First-principles data

We ran r²SCAN on Ti4Co3Cu (Pmmm) and found that its total magnetic moment is 1.66 μB/formula unit.
We ran r²SCAN on GeNi8Si7Ta8 (Pm) and found that its total moment μ_tot is 0.00 μB per formula unit.
When HfOs2Sc2W (P4/mmm) is calculated with r²SCAN, the magnetic moment per formula unit is 0.00 μB.
When BiCo2S2Sb (P21) is calculated with r2SCAN+rVV10, the magnetic moment is 0.00 μB per formula unit.
We ran r²SCAN on K3O2Pt (Pnnm) and found that its magnetic moment per formula unit is 0.00 μB.
We ran r²SCAN on Au3Os5Ta12W12 (Im-3) and found that its magnetic moment is 0.00 μB/formula unit.
When PbS2 (P63mc) is calculated with HSE06+D3, the total spin moment is 0.00 μB per formula unit.
We ran r2SCAN+rVV10 on Mg2Rh (I4/mmm) and found that its total moment μ_tot is 0.00 μB per formula unit.
We ran r²SCAN on V3B4 (Immm) and found that its magnetic moment is 0.00 μB/formula unit.
When C12H36Cl12O6S6Tc3 (P-1) is calculated with r2SCAN+rVV10+SOC (remark: another spin order may be lower), the net magnetic moment is 8.98 μB/formula unit.
We ran r²SCAN on Mn3Co4Ga (R-3m) and found that its total spin moment per formula unit is 0.00 μB.
We ran HSE06 on AsErOZn (P4/nmm) (remark: 4f moments left out) and found that its magnetic moment per formula unit is 0.00 μB.
We ran r²SCAN on P2TeZr3 (R-3m) and found that its magnetic moment per formula unit is 0.00 μB.
When Ca3Co4Ga2 (C2/m) is calculated with r²SCAN, the total moment μ_tot is 4.15 μB per formula unit.
When GeN2ScTi2 (P63mc) is calculated with r²SCAN, the total magnetization per formula unit is 0.00 Bohr magnetons.
When Cs2HgSe2 (Pbam) is calculated with r2SCAN+rVV10, the total spin moment per formula unit is 0.00 μB.
When BBaNaO3 (C2/m) is calculated with PBE0, the net moment is 0.00 μB/formula unit.
We ran r²SCAN on Cu2RaS4Th (C2/m) and found that its total spin moment per formula unit is 0.00 μB.
We ran SCAN on Bi2FeLaO6 (R3) (remark: another spin order may be lower) and found that its magnetic moment is 5.0 μB/formula unit.
When CrF6Ni (R-3) is calculated with r²SCAN, the total magnetic moment is 0.00 μB/formula unit.
When garnet-type Cr2Ge3Mn3O12 is calculated with r2SCAN+U, the total magnetic moment is 21.0 μB per formula unit.
When Cl2MoO2 (Cmc21) is calculated with r²SCAN, the magnetic moment is 0.00 μB/formula unit.
We ran r2SCAN+rVV10 on C4H2N2NiO5S (P21) and found that its magnetic moment is 0.00 μB/formula unit.
We ran r²SCAN on Ba3IrO5 (P4212) and found that its net moment per formula unit is 0.00 μB.